Calculated properties

BaPtGaAl2 [I4mm] by r2SCAN -> unit cell volume 217.6 Å³, number of formula units Z 2
orthorhombic SmPdSn [Pnma, No. 62] by r2SCAN -> cell volume 274.3 Å³, number of formula units Z 4, volume per atom 22.86 Å³
Ga3AlP4 [P-43m] by r2SCAN -> volume of the conventional unit cell 162.8 Å³, number of formula units Z 1
orthorhombic Lu₂S₂Te [Immm, No. 71] by PBEsol -> cell volume 271.8 Å³, number of atoms in the cell 10, volume per atom 27.18 Å³
ZnAlON [Pmc21] by r2SCAN+rVV10 -> unit cell volume 87.60 Å³, number of formula units Z 2, volume per atom 10.95 Å³
ZrSi3C4 [P3m1] by PBE -> cell volume V 190.5 Å³, number of formula units Z 2, volume per atom 11.90 Å³
tetragonal TiIr by PET-OMat-S (machine-learned potential) -> cell volume 30.19 Å³, number of atoms in the cell 2
rhombohedral YSc₂In₂N₅ [R3̄m, No. 166] by PBEsol -> volume of the conventional unit cell (hexagonal axes, 30 atoms) 370.7 Å³
rhombohedral Co₂Cu₃Al₂ [R3m, No. 160] by SevenNet-l3i5 (machine-learned potential) -> volume of the unit cell (hexagonal axes, Z = 3) 263.2 Å³, volume per atom 12.53 Å³
nantokite (CuCl) by SevenNet-0 (machine-learned potential) -> unit cell volume 158.6 Å³, number of atoms in the cell 8
tetragonal Pd₆AgBi [P4/mmm, No. 123] by PBEsol -> volume of the conventional unit cell 127.0 Å³, number of atoms in the cell 8
CsKSe [P4/nmm] by SCAN -> cell volume V (Z = 2) 238.6 Å³, volume per atom 39.77 Å³